r2SCAN+U gives Rb<sub>2</sub>NpI<sub>5</sub>Cl (#107) a total spin moment of 0.00 μB/formula unit. r2SCAN meta-GGA gives SrIn<sub>4</sub>P (#63) a total spin moment of 0.00 μB/formula unit. HSE06 hybrid DFT predicts that SrLa<sub>2</sub>Al<sub>2</sub>TiO<sub>9</sub> (#139) has a total spin moment of 0.00 μB/formula unit. r2SCAN meta-GGA gives CsZr<sub>28</sub>Se<sub>30</sub> (#174) (remark: the magnetic order is undecided) a total spin moment of 1.92 μB/formula unit. r2SCAN meta-GGA predicts that SbSe<sub>2</sub> (#12) has a total spin moment of 0.00 μB/formula unit. HSE06 hybrid DFT gives CuMg2As2O8 (P-1) (remark: other calculations of this phase find no net moment) a total spin moment of 1.00 μB/formula unit. r2SCAN+rVV10 gives dithionitronium hexafluoroarsenate (#12) a total spin moment of 0.00 μB/formula unit. r2SCAN meta-GGA gives RbSmO<sub>2</sub> (#166) (remark: 4f moments left out) a total spin moment of 0.00 μB/formula unit. r2SCAN+U gives Sr<sub>2</sub>La<sub>2</sub>NiAlO<sub>8</sub> (#65) a total spin moment of 0.00 μB/formula unit. rMGGAC gives MoAlF<sub>6</sub> (#225) (remark: other calculations of this phase find no net moment) a total spin moment of 3.00 μB/formula unit. r2SCAN+rVV10 predicts that H-phase Ti<sub>2</sub>CS has a total spin moment of 0.00 μB/formula unit. r2SCAN meta-GGA predicts that LiSm<sub>3</sub>SiTe<sub>3</sub>S<sub>4</sub> (#173) (remark: 4f moments left out) has a total spin moment of 0.00 μB/formula unit.